Formula  Space group  Method  Remark  Magnetic moment [μB per formula unit]
Mn3Be2Ge3  Cmcm  DFT-r2SCAN  -  0.00
BiSe  I4/mmm  r²SCAN+rVV10  -  0.00
HfMnBr6  R-3, no. 148  WC  another spin order may be lower  5.00
TaSb3O7  P-1, no. 2  r²SCAN+rVV10  -  0.00
BiTe  R-3m, no. 166  DFT-r2SCAN  -  0.00
In2Se3  C2, no. 5  r²SCAN+rVV10  -  0.00
Al4NiCuRh6  I4/mmm, no. 139  DFT-PBEsol  another spin order may be lower  1.46
Ba2FeTaO6  P4/mmm  DFT-r2SCAN  other calculations of this phase find no net moment  4.65
V3Ca2O8  C2/m, no. 12  DFT-HSE06  the magnetic order is undecided  3.00
Fe3Mn  Cmmm, no. 65  DFT-PBE  another spin order may be lower  7.36
Au2Y  Imma, no. 74  DFT-r2SCAN  -  0.00
rhombohedral V2O3  -  DFT-PBE  other calculations of this phase find no net moment  2.21